DFT results

## VO (vanadium(II) oxide) (space group Pmmn), (010) surface, on: cation
r²SCAN+U results
adsorption energy for CO bound to a cationic metal or metalloid centre: -1.25 eV
adsorption energy for H₂O bound to a cationic metal or metalloid centre: -0.71 eV
relative energy of adsorption ΔEad(CO) − ΔEad(H₂O) at a surface metal or metalloid ion: -0.54 eV